Q: What does LDA give for ZnMnSe2 [P3m1] (remark: other calculations of this phase find no net moment)?
A: The total spin moment is 5.0 μB per formula unit.

Task: estimate the r²SCAN result for CaLaRu2Rh2 [#44].
Answer: total magnetization 0.00 μB per formula unit

Task: estimate the r²SCAN result for TlFeVF6 [Imma].
Answer: magnetic moment 0.00 μB/formula unit

Task: estimate the PBEsol result for PdNi3 [#65] (remark: another spin order may be lower).
Answer: magnetic moment per formula unit 2.33 μB

Q: What does HSE06 give for Li2TiTeO6 [Pnn2]?
A: The total magnetization per formula unit is 0.00 μ_B.

Q: What does PBE give for Pb2TiRuO6 [#123] (remark: doubtful)?
A: The magnetic moment is 0.27 μB per formula unit.

Task: estimate the r²SCAN result for Ta4Ni2Pt3 [Cmmm].
Answer: magnetic moment 0.00 μB per formula unit

Q: What does HSE06 give for Mn2FeCl6 [#58]?
A: The total magnetic moment is 0.00 μB/formula unit.